r²SCAN predicts that Na₂PbTeO₆ (R3̄) has a total magnetic moment per atom of 0.00 μ_B/atom.
HSE predicts that BaAl₂B₂O₇ (Pmn2₁) has a total magnetic moment per atom of 0.00 μ_B/atom.
r²SCAN+U gives NiMn₂O₆ (Pnnm) a total magnetic moment per atom of 0.00 μ_B/atom.
r²SCAN predicts that Lu₂Ni₃B₆ (Cmmm) has a total magnetic moment per atom of 0.04 μ_B/atom.
rev-vdW-DF2 gives CuSbTe (Cmcm) a total magnetic moment per atom of 0.00 μ_B/atom.
r²SCAN+D4 predicts that Lu₂SiCl₂ (R3̄m) has a total magnetic moment per atom of 0.00 μ_B/atom.
r²SCAN gives Mg₂SnS₄ (I4̄) a total magnetic moment per atom of 0.00 μ_B/atom.
r²SCAN+rVV10 predicts that CuI (F4̄3m) has a total magnetic moment per atom of 0.00 μ_B/atom.
r²SCAN predicts that LiMgAlO₃ (C2/m) has a total magnetic moment per atom of 0.00 μ_B/atom.
GGA-PBE predicts that K₆O(O₂)₂ (C2/m) has a total magnetic moment per atom of 0.00 μ_B/atom.
HSE predicts that Ni₃(BO₃)₂ kotoite has a total magnetic moment per atom of 0.00 μ_B/atom.
r²SCAN+rVV10 predicts that Ba₃AsI₃ (R3c) has a total magnetic moment per atom of 0.00 μ_B/atom.